ZnInGaSe4 (space group I-4) was studied in PET-OMAD-S (machine-learned potential), where its cell volume (Z = 2) equals 348.9 Å³.
Li2CdBr4 (space group Cmmm) was studied in r2SCAN+rVV10, where its conventional cell volume (14 atoms) equals 336.0 Å³.
FrRb2H3 (francium rubidium hydride) (space group P-3m1) was studied in PET-MAD-S 1.6 (machine-learned potential), where its cell volume equals 177.1 Å³ and its number of formula units Z equals 1.
Within DFT-PBE, Cs2Cd3Se4 (cesium cadmium selenide) (space group Ibam) is found to have a unit cell volume of 1234 Å³ and a number of formula units Z of 4.
Ni2Si3 (nickel silicide) (space group P-3m1) was studied in DFT-r2SCAN, where its cell volume (5 atoms) equals 62.10 Å³.
Hf3SeS4Te (space group P1) was studied in rVV10, where its unit-cell volume (Z = 1) equals 227.3 Å³.
Rh3Pb2Se2 (rhodium lead selenide) (space group R-3m) was studied in DFT-r2SCAN, where its volume of the unit cell (hexagonal axes) equals 421.3 Å³ and its number of formula units Z equals 3.
Within DFT-r2SCAN, Mg2OsRuO8 (space group P2) is found to have a conventional cell volume (Z = 1) of 129.4 Å³ and a volume per atom of 10.78 Å³.
Within DFT-PBEsol, Nb5H4S2 (space group I4/mmm) is found to have a unit cell volume of 252.1 Å³ and a number of formula units Z of 2.
FeNi4Cu2 (space group C2/m) was studied in DFT-r2SCAN, where its cell volume V (14 atoms) equals 153.3 Å³.
Rh3Zn2 intermetallic (space group R-3m) was studied in optPBE-vdW, where its volume of the unit cell (hexagonal axes, 15 atoms) equals 216.0 Å³.
Within DFT-PBE, LuPb2TaO6 (lutetium lead tantalum oxide) (space group R3) is found to have a cell volume V (hexagonal axes, 30 atoms) of 471.6 Å³ and a volume per atom of 15.72 Å³.
Within PET-OMat-S (machine-learned potential), Ca2Zn3CdSe2Te4 (space group C2) is found to have a cell volume V of 787.5 Å³ and a number of formula units Z of 2.
Within TPSS, InBN2 (space group P3m1) is found to have a volume of the conventional unit cell of 42.62 Å³ and a number of atoms in the cell of 4.
Within DFT-r2SCAN, Sr4MgS5 (strontium magnesium sulfide) (space group I4/mmm) is found to have a volume of the conventional unit cell of 517.7 Å³ and a number of atoms in the cell of 20.
Li2CdSnS4 (space group Pmn21) was studied in DFT-PBEsol, where its unit cell volume equals 357.5 Å³ and its number of atoms in the cell equals 16.
Cs2FeBrF6 (space group I4/mmm) was studied in LDA+U, where its cell volume equals 365.1 Å³ and its number of atoms in the cell equals 20.
hcp Ti was studied in EAM (force field), where its unit cell volume equals 35.73 Å³ and its number of atoms in the cell equals 2.
Within HSE03+SOC, Au2AgSn4 (space group R-3m) is found to have a cell volume V (hexagonal axes) of 504.4 Å³, a number of formula units Z of 3 and a volume per atom of 24.02 Å³.
zincblende GaAs (space group F-43m) was studied in TPSS, where its volume of the unit cell (8 atoms) equals 186.5 Å³.
Within SevenNet-0 (machine-learned potential), InAlO3 (indium aluminum oxide) (space group I4/mcm) is found to have a unit cell volume of 209.2 Å³ and a number of formula units Z of 4.
Within DFT-PBEsol, CsLuO2 (cesium lutetium oxide) (space group P63/mmc) is found to have a volume of the conventional unit cell of 137.5 Å³ and a number of formula units Z of 2.
Tl3Bi3US8 (thallium bismuth uranium sulfide) (space group R-3m) was studied in r2SCAN+rVV10, where its cell volume V (hexagonal axes, 45 atoms) equals 1274 Å³.
HP2O2F3 (space group P21) was studied in r2SCAN+D4, where its unit cell volume (Z = 2) equals 230.6 Å³.